- SnZnCu₂Se₂S₂ in Fmm2: r²SCAN cell volume per atom 21.4 Å3/atom
- Al₅Ir₅Os₅Ti₂ZrHf₂ in C2, (101̄) slab: r²SCAN E_surf 2.85 J m-2
- RbLi2Sb in Pmmn: r²SCAN+rVV10 shifted to the HSE06 gap refractive index along the a axis at 589 nm 2.82, nb(589 nm) 3.03, index of refraction along c at a wavelength of 589 nm 2.99
- VScCa₂O₆ in P2₁/c: r²SCAN absolute value of the nuclear quadrupole coupling constant of scandium 2.89 MHz, highest nuclear quadrupole resonance frequency of scandium 0.608 MHz, V-site Vzz 0.82 ×10²¹ V/m², (Vxx − Vyy)/Vzz at the V site 0.82, absolute value of the nuclear quadrupole coupling constant of vanadium 1.03 MHz, highest nuclear quadrupole resonance frequency of vanadium 0.205 MHz
- CrCoRuAl in F-43m: r²SCAN largest sphere-integrated spin magnetic moment 2.04 Bohr magnetons
- CaAl2Te4 in P4/nbm, -0.5% biaxial strain in the (001) plane: GGA-PBEsol lowest optical phonon frequency at Γ (imaginary shown as negative) 51.75 cm⁻¹
- HfFr₄Po₄ in I4̄2m: r²SCAN+rVV10 minimum hafnium–polonium bond distance d_min 2.80 Å, minimum francium–polonium bond distance d_min 3.99 Å
- lanthanum yttrium oxide (100) (Pnma) with a magnesium (0001) (P6₃/mmc) overlayer: r²SCAN+rVV10 (remark: this method failed a lab check: work of separation) interfacial work of separation 0.928 J m-2
- Th₂FeS₅ in C2/c: HSE theoretical bandgap 2.53 eV
- LiNbO3-type ZnSnO3 in R3c: r²SCAN (remark: signs depend on the cell's orientation) SHG coefficient d31 1.56 pm/V, SHG coefficient d33 -0.78 pm/V, SHG coefficient d22 0.70 pm/V
- Ba2PaScAs4 in P2/m: HSE theoretical bandgap 0.41 eV
- NiLa₂Sr in R3m: r²SCAN cell volume per atom 37.9 Å3/atom